DFT results

Within r2SCAN+U, MnSeO<sub>4</sub> [Cmcm, no. 63] is found to have an effective hole mass parallel to a of 2.6 m_e, a b-axis hole effective mass of 11 m_e and a c-axis hole effective mass of 14 m_e.

Within r2SCAN+rVV10, C4H6CdN8S2 [P21/c] is found to have a c-axis hole effective mass of 0.71 m_e, a b-axis hole effective mass of 5.1 m_e and a m<sub>h</sub>* (⊥ bc plane) of 50 m_e.

Within r2SCAN+rVV10, C16H14F3N5O [P21] is found to have a b-axis hole effective mass of 14 m_e.

Within r2SCAN, Hf<sub>2</sub>CoIrSb<sub>2</sub> [Pm, no. 6] is found to have a b-axis hole effective mass of 0.54 m_e, a hole effective mass at 2° from the a axis of 0.68 m_e and an effective mass of holes at 2° to the ab-plane normal of 5.3 m_e.

Within r2SCAN, CsLuP<sub>2</sub>O<sub>7</sub> [P2<sub>1</sub>/c, no. 14] is found to have an effective mass of holes at 19° to the ab-plane normal of 11 m_e, a b-axis hole effective mass of 12 m_e and a hole effective mass at 19° from the a axis of 48 m_e.

Within r2SCAN, K<sub>2</sub>SnF<sub>6</sub> [P-3m1, no. 164] is found to have an in-plane (ab) hole effective mass of 12 m_e and a c-axis hole effective mass of 10 m_e.

RaCoCl<sub>4</sub> [I4<sub>1</sub>/amd, no. 141] was studied in r2SCAN+U+rVV10, where its in-plane (ab) hole effective mass equals 17 m_e and its c-axis hole effective mass equals 3.6 m_e.

Within r2SCAN, GaSbO<sub>3</sub> [Pcca, no. 54] is found to have an effective hole mass parallel to a of 0.60 m_e, a b-axis hole effective mass of 2.0 m_e and a c-axis hole effective mass of 2.4 m_e.

Within r2SCAN, Li<sub>4</sub>SrBr<sub>6</sub> [Cmcm, no. 63] is found to have a b-axis hole effective mass of 1.7 m_e, a c-axis hole effective mass of 5.2 m_e and an effective hole mass parallel to a of 5.5 m_e.

Within r2SCAN+U, LiMnBO3 [P-6] is found to have an in-plane (ab) hole effective mass of 35 m_e and a c-axis hole effective mass of 1.5 m_e.

Within r2SCAN+rVV10, NaCuCl<sub>4</sub> [P2<sub>1</sub>/c, no. 14] is found to have a hole effective mass at 4° from the a axis of 2.4 m_e, an effective mass of holes at 4° to the ab-plane normal of 4.4 m_e and a b-axis hole effective mass of 5.1 m_e.

Within r2SCAN, Sc6PoO12 [R-3] is found to have an in-plane (ab) hole effective mass of 5.2 m_e and a c-axis hole effective mass of 1.5 m_e.

RbCrMo<sub>2</sub>O<sub>8</sub> [P-3, no. 147] was studied in r2SCAN+U, where its in-plane (ab) hole effective mass equals 3.2 m_e.

Within r2SCAN+U, NbWO<sub>5</sub> [C2/c, no. 15] is found to have a b-axis hole effective mass of 2.0 m_e and a hole effective mass at 3° from the c axis of 14 m_e.

Within r2SCAN, AgGeF<sub>6</sub> [P-1, no. 2] is found to have an effective mass of holes at 25° to the ab-plane normal of 14 m_e and a hole effective mass at 3° from the a axis of 37 m_e.

Within r2SCAN+rVV10, LaZn3Sb3 [P63/mmc] is found to have an in-plane (ab) hole effective mass of 0.31 m_e and a c-axis hole effective mass of 0.62 m_e.